Calculated properties

| crystal | space group | theory | result |
|---|---|---|---|
| niobium tantalum carbide (NbTa₂C₂) | #166 | PBEsol | cell volume V (hexagonal axes, Z = 3) 188.8 Å³ |
| cadmium beryllium telluride (Cd₂Be₃Te₅) | #119 | r²SCAN | unit-cell volume (Z = 2) 546.1 Å³ |
| In₂PN | #115 | LAK | unit-cell volume 84.03 Å³; number of atoms in the cell 4 |
| HgCdSeTe | P4/mmm | LDA | unit cell volume 97.90 Å³; number of formula units Z 1; volume per atom 24.47 Å³ |
| iridium platinum silicide (IrPt₃Si₄) | #107 | MACE-MPA-0 (machine-learned potential) | cell volume (16 atoms) 229.4 Å³ |
| MgCd2S3 | Immm | r²SCAN | volume of the conventional unit cell (Z = 2) 234.0 Å³ |
| Na3Li2UO6 | C2/m | r²SCAN | cell volume (Z = 2) 275.5 Å³; volume per atom 11.48 Å³ |
| Al2SbAsS6Se2 | P1 | PET-MAD-S 1.6 (machine-learned potential) | unit cell volume (12 atoms) 316.2 Å³ |
| magnesium mercury zinc selenide (Mg₂HgZn₅Se₈) | #156 | r²SCAN | cell volume (16 atoms) 390.2 Å³; volume per atom 24.39 Å³ |
| yttrium indium nitride (YIn₃N₄) | #221 | PBEsol | cell volume (Z = 1) 104.7 Å³; volume per atom 13.09 Å³ |
| L12 PtCu₃ | - | PET-OMAD-S (machine-learned potential) | unit cell volume (4 atoms) 49.28 Å³ |
| B1 lithium bromide | - | PET-OMAD-S (machine-learned potential) | unit cell volume (Z = 4) 158.4 Å³ |
| MgV₂O₂F₈ | #12 | SCAN+rVV10 | conventional cell volume (26 atoms) 352.7 Å³ |
| Ni-Cu compound NiCu₇ | #225 | r²SCAN | unit cell volume (Z = 4) 361.0 Å³ |
| alpha-tin(II) selenide | #62 | rev-vdW-DF2 | volume of the unit cell (Z = 4) 217.9 Å³ |
| La-Pt-Zn compound La₂Pt₃Zn₃ | #38 | optB88-vdW | volume of the unit cell (Z = 2) 323.9 Å³ |